First-principles data

## Fe2NiV (space group R-3m, no. 166)
r²SCAN results
remark: doubtful
unit cell volume (hexagonal axes, 12 atoms): 143.6 Å³
volume per atom: 11.96 Å³

## Ge2Pt (space group Pnnm, no. 58)
PET-OMat-S (machine-learned potential) results
unit cell volume: 109.2 Å³
number of atoms in the cell: 6

## MgPb2S3 (space group P-3m1, no. 164)
DFT-LDA results
unit cell volume: 133.4 Å³
number of atoms in the cell: 6
volume per atom: 22.23 Å³

## KMnNO4 (space group R-3, no. 148)
r²SCAN+U results
unit cell volume (hexagonal axes, Z = 6): 545.6 Å³

## SbSc3Si (space group P4/nmm, no. 129)
r²SCAN results
unit cell volume: 223.6 Å³
number of formula units Z: 2
volume per atom: 22.36 Å³

## Ag2KS4Sb (space group I-42m, no. 121)
r²SCAN results
unit cell volume: 406.4 Å³
number of formula units Z: 2

## CdP2 (space group I4_122, no. 98)
DFT-LDA results
unit cell volume: 252.3 Å³
number of atoms in the cell: 12

## GeO6Zr2 (space group C2, no. 5)
GGA-PBEsol results
unit cell volume: 308.0 Å³
number of formula units Z: 2

## F12Gd2Li3Tl3 (space group P1, no. 1)
r²SCAN+rVV10 results
unit cell volume (20 atoms): 307.8 Å³

## Bi2PbS2Te2 (space group R-3m, no. 166)
rev-vdW-DF2 results
unit cell volume (hexagonal axes, Z = 3): 634.8 Å³
volume per atom: 30.23 Å³

## Li18Cd11Sn9AsHS39 (space group P1)
r²SCAN results
unit cell volume (79 atoms): 1817 Å³

## Pd3PtSb4 (space group P6_3/mmc, no. 194)
r²SCAN results
unit cell volume (Z = 2): 331.2 Å³